Calculated properties

## triclinic C₃BiH₉ in P-1
r2SCAN+rVV10 results
distance to the convex hull: 170 meV per atom
cohesive energy: 3.64 eV atom⁻¹
ρ_calc: 3.13 g/cm^3
formation energy with SOC: -0.038 eV atom⁻¹

## rhombohedral NaAg₂YCl₆ in R3
r2SCAN+rVV10 results
distance to the convex hull: 16 meV per atom
cohesive energy: 3.73 eV atom⁻¹
ρ_calc: 3.63 g/cm^3

## tetragonal magnesium thioaluminate in I-4
r2SCAN results
distance to the convex hull: 7 meV per atom
cohesive energy: 4.35 eV atom⁻¹
ρ_calc: 2.21 g/cm^3

## monoclinic Hf₂ON₂ in C2/m
r2SCAN results
distance to the convex hull: 70 meV per atom
cohesive energy: 7.43 eV atom⁻¹
ρ_calc: 11.24 g/cm^3
formation energy with SOC: -2.396 eV atom⁻¹

## monoclinic Cs₆ICl₅ in C2/m
r2SCAN+rVV10 results
distance to the convex hull: 51 meV per atom
cohesive energy: 3.26 eV atom⁻¹
ρ_calc: 3.48 g/cm^3
formation energy with SOC: -2.198 eV atom⁻¹

## triclinic CsBaFe₂Br₈ in P1
r2SCAN+U+rVV10 results
distance to the convex hull: 66 meV per atom
ρ_calc: 3.93 g/cm^3

## rhombohedral Ba₂GdSbO₆ in R-3
r2SCAN results
distance to the convex hull: 0.0 meV per atom
cohesive energy: 5.67 eV atom⁻¹
ρ_calc: 7.05 g/cm^3
formation energy with SOC: -2.901 eV atom⁻¹
measured: Ba2GdSbO6 (Fm-3m): density = 7.054 g/cm³

## rhombohedral RbZn₂(BO₃)Br₂ in R32
r2SCAN results
distance to the convex hull: 0.0 meV per atom
cohesive energy: 4.27 eV atom⁻¹
ρ_calc: 3.42 g/cm^3

## Cs2RbPaO4 in P2/m
r2SCAN results
distance to the convex hull: 7 meV per atom
cohesive energy: 5.05 eV atom⁻¹
ρ_calc: 6.11 g/cm^3
formation energy with SOC: -2.579 eV atom⁻¹

## cubic Fr₂NpCl₆ in Fm-3m
r2SCAN+U results
distance to the convex hull: 0.0 meV per atom
ρ_calc: 4.67 g/cm^3

## monoclinic BaErFe₄O₇ in C2
r2SCAN+U results
remark: 4f levels left out
distance to the convex hull: 47 meV per atom
ρ_calc: 6.00 g/cm^3
total moment (4f moments not included): 0.00 μB per formula unit

## AgIrF7 in Pnma
r2SCAN results
distance to the convex hull: 7 meV per atom
cohesive energy: 3.36 eV atom⁻¹
ρ_calc: 4.96 g/cm^3
formation energy with SOC: -1.584 eV atom⁻¹